When NaBrO3 (P213) is calculated with r²SCAN (remark: without LO-TO splitting), the top zone-centre optical mode is 825 cm^-1.

We ran r²SCAN on Ba2NF (R-3m) (remark: without LO-TO splitting) and found that its top zone-centre optical mode is 391 cm^-1.

When GaNb4Se8 (F-43m) is calculated with r²SCAN (remark: has imaginary modes; without LO-TO splitting), the top zone-centre optical mode is 293 cm^-1.

We ran PET-OMat-S (machine-learned potential) on Cs4RbKAs2 (P-62m) (remark: without LO-TO splitting) and found that its top zone-centre optical mode is 103 cm^-1.

When SnGe2Si5 (Pmm2) (-3.6% biaxial strain in the (100) plane, other dimensions held) is calculated with LDA (remark: without LO-TO splitting), the top zone-centre optical mode is 513 cm^-1.

We ran r2SCAN+rVV10 on Mg5TeSe4 (P3m1) (remark: without LO-TO splitting) and found that its top zone-centre optical mode is 335 cm^-1.

When SrCu3Mn4O12 (Im-3) is calculated with r2SCAN+U (remark: without LO-TO splitting), the top zone-centre optical mode is 652 cm^-1.

We ran GGA-PBEsol on BiGaO3 (Cm) (remark: without LO-TO splitting) and found that its top zone-centre optical mode is 631 cm^-1.

We ran PET-OMat-S+D3(BJ) (machine-learned potential) on tin tetrafluoride (SnF4) (I-43m) (remark: without LO-TO splitting) and found that its top zone-centre optical mode is 584 cm^-1.

When Ni4Au5 (I4/mmm) is calculated with SevenNet-0 (machine-learned potential) (remark: doubtful: it relaxed to a cell whose proportions differ from the given one's by over 8%; without LO-TO splitting), the top zone-centre optical mode is 173 cm^-1.

When β-calcium pentafluoroaluminate is calculated with r²SCAN (remark: without LO-TO splitting), the top zone-centre optical mode is 754 cm^-1.

When MgSnZn2Te4 (C2/m) is calculated with GGA-PBEsol (remark: without LO-TO splitting), the top zone-centre optical mode is 208 cm^-1.

When BaRu2GeP (I4mm) is calculated with GGA-PBEsol (remark: without LO-TO splitting), the top zone-centre optical mode is 379 cm^-1.

We ran PBE0 on SrAcGaTiO6 (F-43m) (remark: without LO-TO splitting) and found that its top zone-centre optical mode is 813 cm^-1.

We ran SevenNet-0 (machine-learned potential) on Ti4NiAg (Cmmm) (on the lattice of Ti4PdAg) (remark: without LO-TO splitting) and found that its top zone-centre optical mode is 236 cm^-1.

We ran PET-MAD-S 1.6 (machine-learned potential) on Ag2CuAl3 (P3m1) (remark: without LO-TO splitting) and found that its top zone-centre optical mode is 345 cm^-1.